According to GGA-PBEsol, hexagonal NbMoC2 (#189) has a volume of the conventional unit cell of 128.2 Å³ and a number of formula units Z of 3.